First-principles data

At the r2SCAN level, hexagonal close-packed Sn shows a cell volume V of 53.83 Å³ and a number of atoms in the cell of 2.